Simulation summary

BaSiTeO6 (P312) by r2SCAN+rVV10 -> net moment per formula unit 0.00 μB
Sr2FeGa3 (P6_3/mmc) by r2SCAN meta-GGA -> net moment per formula unit 0.00 μB